DFT results

r2SCAN+rVV10 run on orthorhombic La3BaTe4 [#65] finished: cell volume V = 569.1 Å³, number of formula units Z = 2, volume per atom = 35.57 Å³
PBE+D3(BJ) run on tetragonal CuLiBr2 [#115] finished: cell volume V = 87.55 Å³, number of atoms in the cell = 4
PET-OMat-S (machine-learned potential) run on tetragonal FeRuLu2Si2 [#115] finished: cell volume V (6 atoms) = 106.3 Å³, volume per atom = 17.71 Å³
r²SCAN run on T-lanthanum cuprate [#139] finished: cell volume V (Z = 2) = 188.4 Å³, volume per atom = 13.46 Å³
GGA-PBEsol run on trigonal Mg3Si2GeN6 [#157] finished: cell volume V (12 atoms) = 134.6 Å³
r²SCAN run on trigonal Sn2ZrO6 [#162] finished: cell volume V = 110.4 Å³, number of formula units Z = 1
r2SCAN+rVV10 run on Co2Si-type distrontium germanide finished: cell volume V (12 atoms) = 397.6 Å³
GGA-PBEsol run on trigonal silver aluminium telluride [#156] finished: cell volume V (4 atoms) = 121.3 Å³
r2SCAN+rVV10 run on trigonal Mo3S4Se2 [#156] finished: cell volume V = 168.3 Å³, number of formula units Z = 1
HSE run on Fe13Ir3 [P4/mmm] finished: cell volume V = 206.0 Å³, number of atoms in the cell = 16
GGA-PBE run on monoclinic ScYLa2O6 [#14] finished: cell volume V = 290.2 Å³, number of atoms in the cell = 20, volume per atom = 14.51 Å³
GGA-PBEsol run on rhombohedral HfMnF6 [#148] finished: cell volume V (hexagonal axes) = 410.7 Å³, number of atoms in the cell = 24